DFT results

At the HSE06 + SOC level, cubic Bi2Pt3Se2 (No. 199) shows an intrinsic carrier density at 300 K of 1.1e+21 cm⁻³, an intrinsic carrier density at 600 K of 1.2e+21 cm⁻³ and an intrinsic carrier density at 900 K of 1.3e+21 cm⁻³.
At the r2SCAN level, the neutral Ta vacancy in tetragonal Ru3WTa4 (No. 139) (32-atom supercell, referenced to the pure elements) shows a formation energy E_f of 1.9 eV.
According to r2SCAN, the (105) surface of La2BiO2 (I4/mmm) (remark: perhaps lowered by a distortion) has a surface energy per unit area of 0.8 J m-2.
According to r2SCAN, FeSn2 (I4/mcm) has a ρλ along the worst axis of 41.4 ×10⁻¹⁶ Ω m².
According to r2SCAN, SrCuF4 (Cmc21) has an electron effective mass for density of states calculations of 12 m_0, an effective density of states at the conduction band edge at 300 K of 1e+21 cm⁻³, an energy distance to the next-lowest conduction band with the same spin orientation of 0.00 eV, a hole effective mass m_h* of 20 m_0, a m_h* (DOS) of 16 m_0 and an effective density of states at the valence band edge at 300 K of 1.6e+21 cm⁻³.
According to HSE06, C10H10O12Zn2 (P21/c) has a computed minimum direct band gap of 4.26 eV and a computed E_g (with SOC) of 4.26 eV.
According to r2SCAN+rVV10, amorphous Ti73Bi27 oxide (remark: a learned potential made the glass) has an average Born effective charge of Bi of 4.61 e, an average Born effective charge of O of -2.71 e and an average Born effective charge of Ti of 5.22 e.
According to r2SCAN+U, orthorhombic BiMn2O6As (No. 62) has a bulk/shear modulus ratio of 2.64, a longitudinal wave velocity of 4.81 km s⁻¹, a transverse speed of sound of 2.41 km s⁻¹, an average speed of sound of 2.71 km s⁻¹, a Debye temperature θ_D of 335 K and a minimum phonon thermal conductivity of 0.92 W/m-K.
According to HSE06, In4GaP5 (C2) has a computed VBM–CBM gap of 1.6 eV. Measurements on Ga0.2In0.8P (alloy, F-43m) find a band gap of 1.54 eV (single crystal, 300 K, direct, absorption).
According to r2SCAN, monoclinic Ga2In3Mg4 (No. 12) has a width of the hyperbolic region of 0.00 eV and a mean imaginary dielectric constant ε₂ due to interband transitions at wavelengths of 800 to 2500 nm of 68.
At the r2SCAN with HSE06's shift level, amorphous Ge27Se26Te26S21 (remark: a learned potential made the glass; this method failed a lab check: Tauc gap, between like materials) shows a computed optical band gap (Tauc) of 1.176 eV.
At the r2SCAN level, tetragonal CdAg2SiTe4 (No. 82) shows a high-frequency dielectric constant of 9.08.